First-principles data

## BaB2C4 (Ama2, No. 40)
r2SCAN meta-GGA results
theoretical density: 3.69 g/cm³
energy above the convex hull of competing phases: -24 meV per atom
E_coh: 6.71 eV/atom

## Bi2LuO4Cl (P4/mmm, No. 123)
DFT (PBEsol) results
C33: 94.68 GPa
C44: 25.00 GPa
ν_VRH: 0.278
polycrystalline longitudinal sound velocity: 3.908 km/s
transverse wave speed cT in a polycrystalline solid: 2.168 km/s
θD from elastic constants: 284.9 K

## BiXeF9 (P1)
r²SCAN+D4 results
theoretical density: 4.84 g/cm³
energy above the convex hull of competing phases: 56 meV per atom
measured: BiXeF9 (P-1): density = 4.69 g/cm³ (single crystal, calculated from X-ray cell, X-ray diffraction)

## TiFeRb2O4 (C2, No. 5)
r²SCAN+U results
remark: the magnetic order is undecided
maximum local magnetic moment: 3.31 Bohr magnetons
μ0M: 0.23 T
energy gain of the FM state over the most stable alternative spin configuration: 0.0 meV per magnetic atom

## B2 MgAg (Pm-3m), +2.4% biaxial strain in the (110) plane, other dimensions held
EAM (force field) results
strain energy Es: 11.33 meV per atom
average in-plane stress (tensile positive): 3.578 GPa

## GaRbS2 (C2/c, No. 15)
DD-r²SCANH with spin-orbit coupling results
difference between the lowest direct and fundamental band gaps (E_dir − Eg) in DD-r2SCANH: 0.05 eV

## VCuS3 (Pnma, No. 62)
r2SCAN meta-GGA results
bulk elastic modulus: 51 GPa

## zincblende BN, +0.5% equibiaxial strain in (001)
PBE0 results
theoretical bandgap energy: 6.5 eV
measured: unstrained BN (cubic, F-43m): band gap = 6.1 eV (single crystal, indirect, absorption onset, reflectance and transmittance)

## Re2Nb (I4/mmm, No. 139)
r2SCAN meta-GGA results
electronic density of states near the Fermi level (within about 0.2 eV): 0.695 states/eV per atom
average band velocity magnitude at EF: 6.542 10⁵ m/s
direction-averaged Drude plasma frequency: 7.813 eV
free-carrier plasma energy in the ab plane: 8.124 eV
Drude plasma frequency for light polarized along c: 7.152 eV
direction-averaged ρλ: 6.175 10⁻¹⁶ Ω m²

## K4ICl3 (Pm-3m, No. 221)
PBE+D3(BJ) results
remark: doubtful: it includes the strain energy of another functional's geometry
ΔH_mix relative to KCl (Fm-3m) and KI (Fm-3m): 46.58 meV per atom

## PtMgI6 (P-31m, No. 162)
optB86b-vdW results
volume: 36 Å^3/atom

## AgLuS2 (Pnma, No. 62)
r2SCAN meta-GGA results
volume: 22 Å^3/atom